{"formula": "Cr4Ni15Ga", "sg": "P4/mmm", "xc": "DFT-r2SCAN", "Fermi-level DOS projected onto Cr 3d orbitals (per eV per Cr atom)": 1.11, "Fermi-level DOS projected onto Ni 3d orbitals (per eV per Ni atom)": 0.98, "Fermi-level DOS projected onto Ga 4s orbitals (per eV per Ga atom)": 0.033, "Fermi-level DOS projected onto Ga 4p orbitals (per eV per Ga atom)": 0.13}
{"formula": "hafnium(IV) silicate", "sg": "No. 141", "case": "pair made of a missing Hf atom and a P-on-Si substitution", "xc": "DFT-r2SCAN", "remark": "the host may rearrange around P_Si–v_Hf(+2); the host may rearrange around P_Si–v_Hf(+1); P_Si–v_Hf can rearrange into a lower defect", "double donor level (+2/+1) above E_v [eV]": 0.01}